{"formula": "LuAlO3", "sg": "#161", "xc": "MACE-MPA-0 (machine-learned potential)", "conventional cell volume (hexagonal axes) [Å³]": 307.3, "number of formula units Z": 6}
{"formula": "K2NbO3F", "sg": "#107", "xc": "SevenNet-0 (machine-learned potential)", "cell volume V (14 atoms) [Å³]": 225.0}
{"formula": "PbLa2Se3", "sg": "P-3m1", "xc": "r2SCAN", "cell volume V (6 atoms) [Å³]": 174.4}
{"formula": "ScSbSeTe2", "sg": "#160", "xc": "SCAN+rVV10", "unit cell volume (hexagonal axes, 30 atoms) [Å³]": 870.3}